Simulation summary

Compound & Symmetry & Functional & Remark & Result \\
\hline
PdSn & Pnma & DFT-PBEsol & - & conventional cell volume (8 atoms) 151.7 Å³ \\
Cs9Sc(BO3)4 & C2 & DFT-r2SCAN & - & conventional cell volume (Z = 2) 1193 Å³; volume per atom 22.95 Å³ \\
Sn$_4$SSe$_3$ & P4/mmm & DFT (LDA) & - & conventional cell volume 198.3 Å³; number of atoms in the cell 8 \\
CoMoAs$_2$ & P6$_3$/mmc & DFT (LDA) & - & conventional cell volume (8 atoms) 115.7 Å³; volume per atom 14.46 Å³ \\
Na4Ga3Ge3O12I & P-43n & DFT-r2SCAN & - & conventional cell volume (Z = 2) 794.4 Å³; volume per atom 17.27 Å³ \\
Sr$_2$BeWN$_4$ & I-4 & DFT-r2SCAN & - & conventional cell volume 229.4 Å³; number of formula units Z 2 \\
SrSc$_2$TiO$_6$ & R32 & LAK & - & conventional cell volume (hexagonal axes) 389.4 Å³; number of atoms in the cell 30; volume per atom 12.98 Å³ \\
CsInBiH & P3m1 & PET-MAD-S 1.6 (machine-learned potential) & - & conventional cell volume 132.6 Å³; number of formula units Z 1 \\
Ga$_4$NP$_2$As & R3m & r2SCAN+SOC & - & conventional cell volume (hexagonal axes, Z = 3) 445.5 Å³ \\
MoPt$_9$ & P-6m2 & GFN1-xTB (tight binding) & - & conventional cell volume (10 atoms) 175.7 Å³ \\
WPt$_2$Cu & Cmmm & HISS & - & conventional cell volume 113.9 Å³; number of atoms in the cell 8 \\
GeBiInSe4 & I-4m2 & optB88-vdW & - & conventional cell volume 390.9 Å³; number of formula units Z 2 \\
Co3Rh & Pm-3m & DFT-PBEsol & - & conventional cell volume (4 atoms) 45.41 Å³ \\
LaFe4P12 & Im-3 & DFT-PBE & - & conventional cell volume (Z = 2) 479.7 Å³ \\
jeppeite (potassium hexatitanate) & C2/m & DFT-r2SCAN & - & conventional cell volume 535.5 Å³; number of atoms in the cell 42 \\
MgAl$_2$S$_4$ (magnesium thioaluminate) & R-3m & rVV10 & - & conventional cell volume (hexagonal axes, 21 atoms) 440.5 Å³ \\
Ba$_{10}$LaMg & I4/mmm & MACE-MPA-0 (machine-learned potential) & doubtful: it relaxed to a cell whose proportions differ from the given one's by over 8% & conventional cell volume (24 atoms) 1349 Å³; volume per atom 56.20 Å³ \\
CuIn$_3$O$_6$ & Ia-3 & DFT-r2SCAN & - & conventional cell volume (80 atoms) 981.6 Å³ \\
PbGe & F-43m & DFT-PBEsol & - & conventional cell volume (8 atoms) 251.8 Å³ \\
CrV$_2$Te$_4$ & Cm & r2SCAN+rVV10 & - & conventional cell volume (14 atoms) 340.8 Å³; volume per atom 24.34 Å³ \\
ScHfRuCo & P4mm & MACE-MPA-0 (machine-learned potential) & - & conventional cell volume (Z = 1) 65.01 Å³ \\
1T-SnSSe & - & r2SCAN+rVV10 & - & conventional cell volume (Z = 1) 74.04 Å³; volume per atom 24.68 Å³ \\
K$_2$PbHfSe$_4$ & P2/m & DFT (LDA) & - & conventional cell volume (8 atoms) 217.0 Å³ \\
Mn$_4$Co$_8$Ge$_3$P & I4/mmm & DFT-r2SCAN & - & conventional cell volume 362.2 Å³; number of formula units Z 2; volume per atom 11.32 Å³ \\
LaLuB$_6$C$_6$ & R3m & DFT-PBEsol & - & conventional cell volume (hexagonal axes, Z = 3) 401.8 Å³ \\
Co & Fm-3m & DFT-PBEsol & - & conventional cell volume (4 atoms) 41.73 Å³ \\
Hf$_4$Mo & R-3m & LAK & - & conventional cell volume (hexagonal axes, Z = 3) 323.2 Å³ \\
LiPbCu2F7 & Cc & DFT-HSE06 & - & conventional cell volume (44 atoms) 601.9 Å³; volume per atom 13.68 Å³ \\
CuAl$_2$AsSe$_2$ & I-4m2 & DFT-r2SCAN & - & conventional cell volume (Z = 2) 263.9 Å³ \\
WSnC$_2$ & P3m1 & PET-OMat-S (machine-learned potential) & - & conventional cell volume (Z = 1) 59.96 Å³; volume per atom 14.99 Å³ \\
CrB$_3$P$_5$ & P3m1 & DFT-r2SCAN & - & conventional cell volume (9 atoms) 113.1 Å³ \\
GaTaTe$_2$ & P-6m2 & DFT-r2SCAN & - & conventional cell volume 113.2 Å³; number of atoms in the cell 4 \\